DFT results

We ran HSE06+SOC on n-type carriers in PbTi₄(PO₄)₆ in R3̄, rhombohedral (remark: The electrons are so heavy that they may hop rather than move in bands, which the calculation assumes) and found that its highest power factor over relaxation time (300 K) is 2.9 ×10¹⁰ W/(m K² s), its highest power factor over relaxation time (600 K) is 4.0 ×10¹⁰ W/(m K² s) and its highest power factor over relaxation time (900 K) is 4.1 ×10¹⁰ W/(m K² s). We ran r²SCAN on Sc3Al2GaN6 in P3m1 and found that its lowest optical phonon at the zone centre (negative if imaginary) is 79.10 cm⁻¹, its mean electronic relative permittivity is 5.600, its long-wavelength refractive index (mean over directions) is 2.366 and its birefringence (extraordinary less ordinary index) is -0.026. When La₂PdSiO₆ in P1, triclinic is calculated with r²SCAN, the density is 5.73 g/cm³, the energy above competing phases is 81 meV/atom and the cohesive energy is 6.29 eV/atom. We ran r²SCAN+D3(BJ) on GdHBr2 in P63/mmc and found that its hole mass (harmonic mean over directions) is 0.979 m_e, its shear modulus (Hill average) is 17.90 GPa, its Young's modulus (Hill average) is 44.35 GPa, its elastic constant C11 is 98.83 GPa, its elastic constant C12 is 23.02 GPa and its elastic constant C13 is 7.18 GPa. We ran r²SCAN on MgAu3Zn2 in Cmmm and found that its permittivity at 633 nm (ε1) is -16 and its permittivity at 633 nm (ε2) is 21. We ran r²SCAN on La6CoIr2Pt in R3 and found that its field gradient Vzz (Co) is -1.46 ×10²¹ V/m², its field gradient's asymmetry (Co) is 0.00, its quadrupole coupling size (Co) is 14.8 MHz and its highest NQR line (Co) is 3.17 MHz. We ran r²SCAN on CaEuReH₆ in F4̄3m, cubic and found that its magnetisation is 0.70 T. When CeV₂ in P6/mmm, hexagonal is calculated with PBEsol, the lowest optical phonon at the zone centre (negative if imaginary) is -98.22 cm⁻¹.